Simulation summary

Task: estimate the r2SCAN meta-GGA result for dolomite calcium magnesium carbonate.
Answer: energy of formation -2.33 eV/atom
When it is measured, the formation enthalpy is -2326.3 kJ/mol (dolomite, 298 K).

Q: What does r2SCAN+rVV10 give for MnSb2Se5 [P-1, no. 2]?
A: The energy of formation is -0.41 eV/atom.

Q: What does r2SCAN meta-GGA give for GdRu2GeSi [I4mm, no. 107]?
A: The energy of formation is -0.82 eV/atom.

Task: estimate the r2SCAN meta-GGA result for LaAgAu [Pmma].
Answer: energy of formation -0.61 eV/atom

Task: estimate the r2SCAN+U result for CrGeNbO6 [P4_2nm, no. 102].
Answer: energy of formation -2.45 eV/atom

Q: What does r2SCAN meta-GGA give for CuGa3 [Immm]?
A: The energy of formation is -0.03 eV/atom.

Q: What does vdW-DF3-opt2 give for Bi2Mo2O9 [P21/c]?
A: The energy of formation is -1.88 eV/atom.

Task: estimate the r2SCAN meta-GGA result for IrZn2 [Pnma, no. 62].
Answer: energy of formation -0.26 eV/atom

Q: What does r2SCAN meta-GGA give for La8RuAu2 [C2/m, no. 12]?
A: The energy of formation is -0.40 eV/atom.

Task: estimate the HSE06 hybrid DFT result for Ta5W4Mo [P4/mmm, no. 123] (remark: doubtful: it includes the strain energy of another functional's geometry).
Answer: energy of formation -0.12 eV/atom

Task: estimate the r2SCAN+U result for NaCaUBr6 [P-31c, no. 163].
Answer: energy of formation -1.96 eV/atom

Q: What does HSE06 hybrid DFT give for HfCoGe2 [P4/nmm]?
A: The energy of formation is -0.39 eV/atom.

Task: estimate the r2SCAN meta-GGA result for V6CoSi [Pm-3, no. 200].
Answer: energy of formation -0.30 eV/atom

Q: What does HSE06 hybrid DFT give for Rb2LaBiS4 [P2/m, no. 10]?
A: The energy of formation is -1.44 eV/atom.

Q: What does r2SCAN+U give for PuClF2 [Cmcm, no. 63]?
A: The energy of formation is -3.63 eV/atom.

Q: What does r2SCAN meta-GGA give for Bi(SeO3)Br [P2_12_12_1, no. 19]?
A: The energy of formation is -1.01 eV/atom.